Simulation summary

CaMnFeP2 in I-4m2, no. 119 by r²SCAN → mean spins with what they induce (Mn) 3.42 μB, mean spins with what they induce (Fe) 2.44 μB
CsAgMnBr4 in P21/m, no. 11 by r2SCAN+U+rVV10 → mean spins with what they induce (Mn) 5 μB
MoNi4Pd in F-43m by r²SCAN → mean spins with what they induce (Ni) 0.27 μB
CuCrZrS4 in Cm, no. 8 by r²SCAN → mean spins with what they induce (Cr) 3 μB
Cs2InCrF6 in Fm-3m, no. 225 by r2SCAN+U → mean spins with what they induce (Cr) 3 μB
CaMn3(CO3)4 in R32, no. 155 by r2SCAN+U → mean spins with what they induce (Mn) 5 μB
BaNbV2O8 in C2/m by r²SCAN → mean spins with what they induce (Nb) 0.42 μB, mean spins with what they induce (V) 0.28 μB
CaSnIrO6 in P-31c, no. 163 by r²SCAN → mean spins with what they induce (Ir) 2.78 μB
rubidium cobalt trichloride in P63/mmc, no. 194 by r2SCAN+U+rVV10 → mean spins with what they induce (Co) 3 μB
PbMnInCl5 in C2/c, no. 15 by r2SCAN+U+rVV10 → mean spins with what they induce (Mn) 5 μB
Ca3Ni6Pd2Pt in R-3m by r²SCAN → mean spins with what they induce (Ni) 0.48 μB
Ca5PdO6 in C2/m, no. 12 by r²SCAN → mean spins with what they induce (Pd) 2 μB
brown phase BaNd2CuO5 by r2SCAN+U → mean spins with what they induce (Cu) 1 μB
AgF2 in Immm by r2SCAN+rVV10 → mean spins with what they induce (Ag) 1 μB
Sr2CoAuN in P4/mmm by r²SCAN → mean spins with what they induce (Co) 0.96 μB
NiScF5 in C2/c, no. 15 by r2SCAN+U → mean spins with what they induce (Ni) 2 μB